Task: estimate the PBE+D3 result for AlGaH₆ (space group Imma, no. 74).
Answer: conventional cell volume 382.4 Å³ and number of formula units Z 4